DFT results

- niobium aluminum carbide Nb4AlC2 [P6_3/mmc]: derived from r2SCAN and from the RPA on formation and cohesion (on r2SCAN's orbitals) RPA–DFT formation energy discrepancy 0.002 eV/atom